Simulation summary

Calculations on Ca4MnFe8O17 in C2 with PBE+U yield a conventional cell volume (60 atoms) of 729.6 Å³.
Calculations on HfIr2In in I4/mmm with r2SCAN yield a cell volume V of 134.8 Å³ and a number of formula units Z of 2.
With r2SCAN, we obtain for NbPt4Zn3 in P4/mmm a volume of the unit cell of 117.4 Å³ and a number of formula units Z of 1.
Calculations on PtPdSi2 in Pm with RPBE yield a unit cell volume (16 atoms) of 248.5 Å³.
With PBEsol, we obtain for KSeO4 in P-1 a conventional cell volume of 210.1 Å³ and a number of atoms in the cell of 12.
With r2SCAN+U, we obtain for B-V2O5 in C2/c a unit cell volume (28 atoms) of 285.6 Å³.
Calculations on AlGa3P4 in P-43m with PBEsol yield a unit cell volume of 161.5 Å³ and a number of formula units Z of 1.
Calculations on AlB2-type BaGa2 in P6/mmm with MS-B86bl yield a conventional cell volume of 87.12 Å³ and a number of formula units Z of 1.
Calculations on TiPdGe in F-43m with HSE06 yield a unit cell volume of 205.2 Å³ and a number of atoms in the cell of 12.
With r2SCAN, we obtain for Cu2HfSn in P63/mmc a volume of the unit cell of 132.6 Å³ and a number of formula units Z of 2.
Calculations on CeBr3 in Cmcm with rev-vdW-DF2 yield a conventional cell volume of 478.5 Å³ and a number of atoms in the cell of 16.
Calculations on NbMo3Se8 in Pmm2 with r2SCAN+D3(BJ) yield a unit cell volume (Z = 1) of 249.1 Å³.
With r2SCAN, we obtain for Pt5SbSi in P4/mmm a volume of the unit cell of 112.9 Å³ and a number of formula units Z of 1.
With r2SCAN, we obtain for YTa2Ru3 in P-3m1 a unit-cell volume of 100.8 Å³ and a number of atoms in the cell of 6.
With PET-MAD-S 1.6 (machine-learned potential), we obtain for NbRu2 in Fd-3m a unit cell volume of 368.9 Å³ and a number of formula units Z of 8.
With r2SCAN, we obtain for Co2Ni5Rh in Pbam a volume of the conventional unit cell (Z = 2) of 178.1 Å³.
With HSE06, we obtain for HfRh4Cu2Si in P4/mmm a volume of the unit cell (Z = 1) of 108.6 Å³.
Calculations on MgAg2Zn3 in P6/mmm with rev-vdW-DF2 yield a unit cell volume of 103.8 Å³ and a number of atoms in the cell of 6.
Calculations on AgGaSTe in I2_12_12_1 with PBEsol yield a cell volume of 399.5 Å³, a number of formula units Z of 4 and a volume per atom of 24.97 Å³.
With rVV10, we obtain for InGaSe2 in Pmma a cell volume V of 455.4 Å³ and a number of atoms in the cell of 16.
With PBE, we obtain for rock-salt GeSe in Fm-3m a volume of the conventional unit cell of 183.4 Å³, a number of atoms in the cell of 8 and a volume per atom of 22.92 Å³.
With LAK, we obtain for ZrNbB4 in P6/mmm a unit cell volume (6 atoms) of 59.79 Å³.
With r2SCAN, we obtain for MoRe3P2 in Pmn2_1 a unit cell volume of 165.6 Å³ and a number of formula units Z of 2.
Calculations on CaSn(H2PO2)6 in R-3 with r2SCAN+rVV10 yield a cell volume (hexagonal axes, 96 atoms) of 1142 Å³.